[PET-OMAD-S (machine-learned potential)] rhombohedral CdS2Zn (R3m): conventional cell volume (hexagonal axes) = 262.7 Å³, number of formula units Z = 3